hybrid DFT (HSE06) predicts that Zr6InAl (Pm-3) has a calculated energy gap of 0.00 eV.
r²SCAN+U+rVV10 predicts that Fe<sub>3</sub>O<sub>4</sub>(OH)·2H<sub>2</sub>O (No. 9) has an average volume per atom of 7.9 Å³/atom.
DFT (r2SCAN) predicts that Sr<sub>8</sub>PtSi<sub>2</sub>O<sub>14</sub> (No. 5) has a second-order elastic constant C<sub>44</sub> of 26.6 GPa, a second-order elastic constant C<sub>55</sub> of 43.7 GPa, a second-order elastic constant C<sub>66</sub> of 55.6 GPa, a second-order elastic constant C<sub>15</sub> of 16.3 GPa, a second-order elastic constant C<sub>25</sub> of 6.8 GPa and a second-order elastic constant C<sub>35</sub> of -13.9 GPa.
DFT (r2SCAN) gives Cu4AuZn5 (P4/mmm) a Bader volume averaged over Cu sites of 12.8 Å^3, a Bader volume averaged over Au sites of 19.4 Å^3 and a Bader volume averaged over Zn sites of 12.1 Å^3.
r²SCAN+rVV10 with HSE06 band edges gives a Zr atom occupying a Dy lattice site in Cs<sub>3</sub>Tb<sub>2</sub>DyS<sub>6</sub> (No. 12) (remark: further charges may be stable; 4f levels left out) a (+/0) level relative to the valence band maximum of 2.50 eV and a (+/0) level's depth below the conduction band minimum of 0.49 eV.
r²SCAN+U gives CaV(CO3)2 (R-3) a Ca root mean square displacement (1D RMSD) at 298 K of 0.088 Å, a V root mean square displacement (1D RMSD) at 298 K of 0.075 Å, a C root mean square displacement (1D RMSD) at 298 K of 0.081 Å and an O root mean square displacement (1D RMSD) at 298 K of 0.099 Å.
r²SCAN + spin-orbit coupling predicts that ScIrSi (Pnma) (remark: The undoped crystal's own electrons and holes change the coefficient by 10 μV/K or more up to 10²¹ per cm³ at 300 K, up to 10²¹ at 600 K and up to 10²¹ at 900 K, and the second set's often at heavier doping and lower temperature too. Those values, of which some even have their sign reversed, hang on the overlap, and on giving electrons and holes the same relaxation time. HSE06 gives these bands no gap) has an undoped electrical conductivity over relaxation time along the c axis at 300 K of 81 ×10¹⁸ per Ω m s, an undoped electrical conductivity over relaxation time along the c axis at 600 K of 81 ×10¹⁸ per Ω m s and an undoped electrical conductivity over relaxation time along the c axis at 900 K of 82 ×10¹⁸ per Ω m s.
DFT (r2SCAN) predicts that Ca<sub>4</sub>AuInPb<sub>2</sub> (No. 166) has a heat of formation of -0.70 eV/atom.